DFT results

formula  symmetry  theory  K_0 [GPa]
InAl4N5  R-3m  PET-MAD-S 1.6+D3(BJ) (machine-learned potential)  251